Calculated properties

Crystal; Symmetry; System; Functional; Remark; Result
Sr2CaMoO6; P21/c; N on O's site, site 4e at 0.36 0.23 0.05; r²SCAN with HSE06 band edges; further charges may be stable; "ZPL energy for electron capture by the 0 charge state 2.03 eV; relaxation energy for electron capture in charge state 0 1.52 eV; mean energy of the phonons coupled to electron capture by a center of charge 0 49 meV; lower-bound Huang-Rhys factor for capture of an electron by the defect with charge 0 30.9; classical barrier height Eb for radiationless electron capture at defect charge 0 0.04 eV"
Au1 Cu1 Ga2 O4; P-6m2; H interstitial (H_i); r²SCAN with HSE06 band edges; -; "ZPL for capture of a valence-band hole (initial charge state 0) 0.77 eV; reorganisation energy λ for hole capture by a centre of charge 0 0.34 eV; vertical emission energy for radiative hole capture by the 0 state 0.42 eV; photoluminescence linewidth at 300 K for recombination of a valence-band hole with the defect in charge state 0 0.34 eV"
diamond-cubic germanium; -; Ni on a lattice site (NiGe); r²SCAN with HSE06 band edges; further charges may be stable; "ZPL energy for electron capture by the 0 charge state 0.50 eV; relaxation energy for electron capture in charge state 0 0.14 eV; mean energy of the phonons coupled to electron capture by a center of charge 0 22 meV; lower-bound Huang-Rhys factor for capture of an electron by the defect with charge 0 6.4; classical barrier height Eb for radiationless electron capture at defect charge 0 0.22 eV; emission maximum assuming radiative electron capture by a center of charge 0 0.36 eV"
Mg5 S1 Se4; Immm; S self-interstitial (S_i); r²SCAN with HSE06 band edges; -; "ZPL energy for electron capture by the +1 charge state 2.50 eV; relaxation energy for electron capture in charge state +1 0.43 eV; mean energy of the phonons coupled to electron capture by a center of charge +1 34 meV; lower-bound Huang-Rhys factor for capture of an electron by the defect with charge +1 12.7; classical barrier height Eb for radiationless electron capture at defect charge +1 2.45 eV; emission maximum assuming radiative electron capture by a center of charge +1 2.06 eV"